PET-OMat-S (machine-learned potential) gives Ga₇P₆Sb (No. 160) a unit cell volume (hexagonal axes, Z = 3) of 924.8 Å³.

PET-OMat-S (machine-learned potential) gives La2Nb2O9 (C2/m) a cell volume of 396.5 Å³ and a number of formula units Z of 2.

DFT (PBE) predicts that YCoIn₅ (No. 123) has a unit-cell volume of 158.5 Å³ and a number of atoms in the cell of 7.

DFT (r2SCAN) predicts that Al₂CoCu₂ (No. 69) has a conventional cell volume of 238.9 Å³ and a number of formula units Z of 4.

rVV10 gives CsCl-type TmAu (No. 221) a volume of the unit cell (2 atoms) of 45.72 Å³.

r2SCAN+U predicts that Mn5Si3O12 (I41/a) has a unit-cell volume of 1659 Å³, a number of formula units Z of 8 and a volume per atom of 10.37 Å³.

r2SCAN+rVV10 predicts that AgGeP (No. 160) has a cell volume (hexagonal axes, 9 atoms) of 171.8 Å³ and a volume per atom of 19.09 Å³.

DFT (r2SCAN) predicts that NaTaO₃ (sodium tantalum oxide) (No. 161) has a conventional cell volume (hexagonal axes) of 355.0 Å³, a number of atoms in the cell of 30 and a volume per atom of 11.83 Å³.

vdW-DF3-opt2 gives rock-salt gadolinium arsenide a volume of the unit cell of 200.2 Å³, a number of formula units Z of 4 and a volume per atom of 25.03 Å³.

PET-OMAD-S+D3(BJ) (machine-learned potential) gives ordered MoSe₁.₄Te₀.₆ (No. 8) a unit cell volume (30 atoms) of 598.7 Å³.

DFT (r2SCAN) gives ScRe₄Al₈ (No. 139) a volume of the unit cell (26 atoms) of 412.6 Å³.

DFT (r2SCAN) gives Li₈O(BO₃)₂ (No. 2) a unit cell volume of 142.6 Å³, a number of formula units Z of 1 and a volume per atom of 8.390 Å³.

PET-OMAD-S (machine-learned potential) gives Na₃Bi (sodium bismuthide) (No. 225) a unit cell volume of 440.0 Å³, a number of formula units Z of 4 and a volume per atom of 27.50 Å³.

DFT (r2SCAN) predicts that ordered Sc₀.₇₅Ga₀.₂₅N (No. 65) has a cell volume (16 atoms) of 174.9 Å³.

hybrid DFT (HSE06) gives B11 TiAg (P4/nmm) a volume of the conventional unit cell of 69.24 Å³ and a number of atoms in the cell of 4.

DFT (r2SCAN) gives Pb8Sn2Se3S3Te4 (Amm2) a conventional cell volume of 1231 Å³ and a number of atoms in the cell of 40.

DFT (PBEsol) gives Cd8GaSi (P1) a cell volume of 207.5 Å³, a number of atoms in the cell of 10 and a volume per atom of 20.75 Å³.

PET-OMAD-S (machine-learned potential) gives Pb₃SiO₈ (No. 65) a unit cell volume of 297.9 Å³ and a number of atoms in the cell of 24.

DFT (LDA) predicts that Tl₂SrPbBr₆ (No. 146) has a unit-cell volume (hexagonal axes) of 1065 Å³, a number of formula units Z of 3 and a volume per atom of 35.51 Å³.

PBE+D3(BJ) predicts that BaMg2P2 (P-3m1) has a unit-cell volume (5 atoms) of 121.8 Å³.

DFT (PBEsol) predicts that MgPdAuZn (No. 216) has a unit cell volume of 244.4 Å³, a number of formula units Z of 4 and a volume per atom of 15.28 Å³.

DFT (r2SCAN) gives ScTi₄Rh₅ (No. 123) a volume of the conventional unit cell (10 atoms) of 151.4 Å³.

MACE-MPA-0 (machine-learned potential) gives BaSrCdB₂O₆ (No. 8) a unit cell volume (22 atoms) of 300.2 Å³.

DFT (r2SCAN) predicts that CaCr₂Se₄ (No. 227) has a unit cell volume (Z = 8) of 1361 Å³.

DFT (r2SCAN) gives Ba₄Sr₂Pd (No. 12) a cell volume (14 atoms) of 779.5 Å³.

DFT (r2SCAN) gives YMn2PN (Cmcm) a volume of the unit cell (Z = 4) of 278.4 Å³ and a volume per atom of 13.92 Å³.

DFT (PBEsol) gives MgRuGa₂ (No. 14) a unit cell volume of 259.4 Å³ and a number of atoms in the cell of 16.

DFT (r2SCAN) predicts that PaAs (Fm-3m) has a unit cell volume of 193.3 Å³ and a number of formula units Z of 4.

DFT (PBE) predicts that TiO₂ (titania) (No. 154) has a unit cell volume (9 atoms) of 155.7 Å³.

DFT (r2SCAN) gives NaTlMgTiNbTe₅ (No. 6) a unit cell volume of 551.0 Å³ and a number of formula units Z of 2.

hybrid DFT (HSE06) gives CaCu₂Al (No. 166) a cell volume V (hexagonal axes) of 237.2 Å³ and a number of formula units Z of 3.

r2SCAN+rVV10+SOC predicts that 4H-SnSe2 (P63mc) has a volume of the unit cell (6 atoms) of 157.9 Å³.